AM05 run on TiK₂S₃ (space group C2/c, monoclinic), neutral titanium-site vacancy (VTi), 24 atoms/cell finished: computed widest gap near the Fermi level = 1.538 eV, computed gap between filled and empty levels = 1.538 eV
r2SCAN meta-GGA run on MgCu2SiS2Se2 (space group Fmm2), In substituting for Si, 1 in 4 finished: computed widest gap near the Fermi level = 1.484 eV, computed gap between filled and empty levels = 0.000 eV